| formula | space group | method | spin magnetization [T] |
|---|---|---|---|
| TaNbFe2 | Fm-3m | r2SCAN with spin–orbit coupling | 0.41 |
| Ra₂GdNbO₆ (radium gadolinium niobium oxide) | Fm3̄m | r2SCAN with spin–orbit coupling | 0.51 |
| Co2Ni6Ir | C2/m | r2SCAN with spin–orbit coupling | 1.07 |
| MnFe₂NiN (manganese iron nickel nitride) | P4/mmm | r2SCAN with spin–orbit coupling | 2.04 |
| Fe₆NiPd₅ intermetallic | Immm | r2SCAN with spin–orbit coupling | 1.53 |
| Cr₄InAlC₂ (chromium indium aluminum carbide) | P6̄m2 | r2SCAN with spin–orbit coupling | 0.06 |
| CoPt₂Zn intermetallic | I4/mmm | r2SCAN with spin–orbit coupling | 0.49 |
| TiVS₄ (titanium vanadium sulfide) | C2/m | r2SCAN with spin–orbit coupling | 0.11 |
| WMnAs2 | Pmn21 | r2SCAN with spin–orbit coupling | 0.56 |
| Pd₁₄PtAg intermetallic | Amm2 | r2SCAN with spin–orbit coupling | 0.27 |
| perovskite-type copper(II) tantalate | Pmmm | r2SCAN with spin–orbit coupling | 0.05 |
| TiFe2Pd6 | Fmmm | r2SCAN with spin–orbit coupling | 0.64 |